Computed values

| formula | symmetry | method | net magnetic moment [μB per formula unit] |
|---|---|---|---|
| HfZr2Ta2O11 | Pnma | r²SCAN | 0.00 |
| CoNi5Ge3 | Amm2 | GGA-PBEsol | 0.43 |